Simulation summary

tetragonal ScMg$_4$ in I4/m, no. 87 | r²SCAN | unit cell volume (10 atoms): 230.0 Å³
tetragonal MgSc$_3$Ag$_2$ in P4/mmm, no. 123 | r²SCAN | cell volume V (Z = 1): 126.3 Å³ | volume per atom: 21.06 Å³
GaAlNP in P3m1 | GGA-PBEsol | cell volume V: 121.8 Å³ | number of formula units Z: 2
cubic MgZrCl$_6$ in Fm$\bar{3}$m, no. 225 | r²SCAN | conventional cell volume (32 atoms): 979.8 Å³
C8H5NiS5 in P21 | r²SCAN+rVV10 | unit cell volume (38 atoms): 521.9 Å³
cubic In$_3$BN$_4$ in P$\bar{4}$3m, no. 215 | PBEsol+SOC | unit-cell volume: 99.20 Å³ | number of formula units Z: 1
tetragonal MnTi$_3$O$_8$ in P$\bar{4}$m2, no. 115 | HSE | unit cell volume (Z = 1): 132.2 Å³ | volume per atom: 11.02 Å³
monoclinic Sn$_2$Sb$_3$O$_{10}$ in C2/m, no. 12 | GGA-PBEsol | unit-cell volume: 403.1 Å³ | number of atoms in the cell: 30